When cubic HfWGa4 intermetallic in F-43m, #216 is calculated with PBEsol, the conventional cell volume (Z = 4) is 370.3 Å³.
When tetragonal CSi5 in I-4m2, #119 is calculated with SCAN, the volume of the unit cell (Z = 2) is 196.6 Å³.
When Pb3SnS4 in Pmn21 is calculated with r²SCAN, the volume of the unit cell is 426.2 Å³ and the number of formula units Z is 2.
We ran r²SCAN on rhombohedral Cs4CdNi3F12 (cesium cadmium nickel fluoride) in R-3m, #166 and found that its unit cell volume (hexagonal axes, Z = 3) is 998.6 Å³.
We ran r²SCAN on tetragonal Sc4TcTl3 intermetallic in P4/mmm, #123 and found that its unit-cell volume is 171.3 Å³ and its number of atoms in the cell is 8.
When orthorhombic AgCo2NiF8 (silver cobalt nickel fluoride) in Cmmm, #65 is calculated with SevenNet-0 (machine-learned potential) (remark: not the ground state), the unit-cell volume is 306.7 Å³ and the number of atoms in the cell is 24.
We ran r²SCAN on cubic Nb2F5 (niobium fluoride) in Im-3m, #229 and found that its unit cell volume is 551.9 Å³, its number of formula units Z is 6 and its volume per atom is 13.14 Å³.
We ran PET-MAD-S 1.6 (machine-learned potential) on AlBN2 in R3m and found that its volume of the unit cell (hexagonal axes) is 98.02 Å³ and its number of atoms in the cell is 12.
When ZrAgAl in P-6m2 is calculated with AM05, the conventional cell volume (3 atoms) is 54.49 Å³.
We ran r²SCAN+rVV10 on cubic NiAlGe (nickel aluminum germanide) in F-43m, #216 and found that its volume of the conventional unit cell is 173.5 Å³ and its number of atoms in the cell is 12.
When MnCo in Pm-3m is calculated with MACE-MPA-0 (machine-learned potential), the cell volume V is 23.76 Å³, the number of atoms in the cell is 2 and the volume per atom is 11.88 Å³.
When trigonal O8P2W in P-3m1, #164 is calculated with rVV10, the cell volume V is 134.8 Å³ and the number of atoms in the cell is 11.
We ran r²SCAN+U on Nd2NiMnO6 in P21/c and found that its unit cell volume (20 atoms) is 228.8 Å³.
When cubic Cs2SrPbCl6 (cesium strontium lead chloride) in Fm-3m, #225 is calculated with PBEsol, the volume of the unit cell is 1423 Å³, the number of atoms in the cell is 40 and the volume per atom is 35.58 Å³.
We ran PET-OMAD-S (machine-learned potential) on CaZrIr2 in P4/mmm and found that its conventional cell volume is 73.32 Å³ and its number of formula units Z is 1.
We ran PET-MAD-S 1.6 (machine-learned potential) on cubic LiZrRhPb intermetallic in F-43m, #216 and found that its cell volume V (Z = 4) is 280.0 Å³.
When Sc10Ga3Sb3 in Pmm2 is calculated with r²SCAN, the unit cell volume (32 atoms) is 700.8 Å³.
When hexagonal GdAu4B (gadolinium gold boride) in P6/mmm, #191 is calculated with PBE+U, the conventional cell volume (Z = 2) is 222.2 Å³.
When Cu2TiCl6 in R-3 is calculated with r²SCAN+rVV10, the volume of the conventional unit cell (hexagonal axes) is 570.5 Å³ and the number of formula units Z is 3.
When orthorhombic Cs4In2BiSb3 (cesium indium bismuth antimonide) in Cmcm, #63 is calculated with r²SCAN+rVV10, the volume of the conventional unit cell (Z = 4) is 1799 Å³.
When orthorhombic arsenic pentaselenide in Fdd2, #43 is calculated with r²SCAN, the unit cell volume is 1865 Å³ and the number of atoms in the cell is 56.
We ran r²SCAN on tetragonal Ta2VMn intermetallic in P4/mmm, #123 and found that its cell volume is 59.68 Å³, its number of formula units Z is 1 and its volume per atom is 14.92 Å³.
We ran r²SCAN on scheelite calcium tungsten oxide and found that its unit cell volume is 314.1 Å³, its number of atoms in the cell is 24 and its volume per atom is 13.09 Å³.
We ran PBE+U on orthorhombic SrCaSn2O6 (strontium calcium tin oxide) in Imm2, #44 and found that its cell volume V is 274.0 Å³, its number of formula units Z is 2 and its volume per atom is 13.70 Å³.
When Au2ZnSiS4 in I-42m is calculated with r²SCAN, the volume of the unit cell is 327.1 Å³ and the number of formula units Z is 2.
When MgAs2 in I4122 is calculated with optB86b-vdW, the volume of the conventional unit cell (Z = 4) is 288.8 Å³.
When Tl3SiTe3 in P-1 is calculated with r²SCAN+rVV10, the unit cell volume is 933.2 Å³ and the number of atoms in the cell is 28.
We ran PBEsol on beta-cadmium diphosphide in P43212, #96 and found that its cell volume is 547.2 Å³, its number of formula units Z is 8 and its volume per atom is 22.80 Å³.
When MnPt3Co2 in Pmm2 is calculated with PBEsol, the volume of the unit cell (Z = 1) is 79.75 Å³.
When hexagonal SiSn in P-6m2, #187 is calculated with PBEsol, the cell volume V is 215.0 Å³ and the number of formula units Z is 4.
We ran PBE+D3 on hexagonal AlBNP in P-6m2, #187 and found that its unit-cell volume (4 atoms) is 59.04 Å³.
We ran PBE on Ba2TiPbO6 in Fm-3m and found that its unit cell volume is 586.0 Å³ and its number of atoms in the cell is 40.